DFT-r2SCAN run on CsHfOF3 [Pmmm] finished: electronic dielectric constant = 2.61
DFT-r2SCAN run on tetragonal LiHg2InTe4 [I-42m, tetragonal] finished: electronic dielectric constant = 9.08
DFT-r2SCAN run on monoclinic Li2SnGeO4 [C2, monoclinic] finished: electronic dielectric constant = 4.18, lowest zone-center optical phonon frequency = -58 cm⁻¹, top of the phonon spectrum at Γ with the LO–TO correction applied = 798 cm⁻¹
DFT-r2SCAN run on HgTaVO6 [Cm] finished: electronic dielectric constant = 5.24
DFT-r2SCAN run on tetragonal Lu6Be5F28 [I-4m2, tetragonal] finished: electronic dielectric constant = 1.99, lowest zone-center optical phonon frequency = -30 cm⁻¹, top of the phonon spectrum at Γ with the LO–TO correction applied = 938 cm⁻¹
DFT-r2SCAN run on monoclinic Na2MgGeO4 [Pc, monoclinic] finished: electronic dielectric constant = 2.59, min. optical phonon freq. = 110 cm⁻¹, top of the phonon spectrum at Γ with the LO–TO correction applied = 816 cm⁻¹, polar coupling factor 1/ε(∞) − 1/ε(0) = 0.200
DFT-r2SCAN run on CsVMoO6 [Ima2] finished: electronic dielectric constant = 5.07, min. optical phonon freq. = -173 cm⁻¹, top of the phonon spectrum at Γ with the LO–TO correction applied = 957 cm⁻¹, maximum principal refractive index n_max = 2.41, maximum principal-axis Born charge Z* for V = 6.86 e
DFT-r2SCAN run on monoclinic Na2Ge3P3 [C2/m, monoclinic] finished: electronic dielectric constant = 8.03